* tetragonal TlInSe2 (space group I4/mcm): r2SCAN+rVV10, Reuss's bound at 300 K bulk modulus K 28 GPa
* ThRu (space group No. 63): r²SCAN a-axis resistivity at room temperature 23 μΩ cm, b-axis resistivity at room temperature 77 μΩ cm, c-axis resistivity at room temperature 21 μΩ cm
* SrMnNpO5 (space group P-1): r2SCAN+U V/N 15.2 A^3/atom
* ordered LiBaSb0.5As0.5 (space group No. 187), carbon substituting for arsenic, in the growth that favours it most: r2SCAN+rVV10 with HSE06 band edges formation energy in the +3 charge state with the Fermi level at the valence band maximum 3.03 eV, formation energy in the +2 charge state with the Fermi level at the valence band maximum 2.62 eV, formation energy in the +1 charge state with the Fermi level at the valence band maximum 2.99 eV, formation energy in the 0 charge state with the Fermi level at the valence band maximum 2.99 eV, formation energy in the -1 charge state with the Fermi level at the valence band maximum 3.81 eV
* Pa3UO8 (space group No. 166): r²SCAN electronic density of states N(E_F) with SO coupling 0.69 per eV per atom
* Ga3Al3As2Sb4 (space group No. 156), -0.8% biaxial strain in the (10-10) plane: PET-OMat-S+D3(BJ) (machine-learned potential) V/N 26.8 A^3/atom
* GeSnO3 (space group Pm-3m): GGA-PBEsol theoretical bandgap 1.74 eV
* LaNiSi2 (space group No. 63), (150) face, no spin: r²SCAN γ_surf 1.35 J/m^2